DFT results

yttrium platinum germanide YPtGe2 [Cmcm, #63]
functional: DFT (r2SCAN)
volume: 20 Å³ per atom